First-principles data

CuAg9 [Cmmm] / r2SCAN / ε2 at 3 eV excluding the intraband (Drude) term: 1.6 / ε2 at 5 eV excluding the intraband (Drude) term: 4.1
La6AsP3S2 [C2/m] / r²SCAN+rVV10 / ε2 at 0.5 eV excluding the intraband (Drude) term: 1.6 / ε2 at 0.75 eV excluding the intraband (Drude) term: 0.68 / ε2 at 1 eV excluding the intraband (Drude) term: 0.40 / ε2 at 1.25 eV excluding the intraband (Drude) term: 0.39 / ε2 at 1.5 eV excluding the intraband (Drude) term: 0.64 / ε2 at 2 eV excluding the intraband (Drude) term: 3.5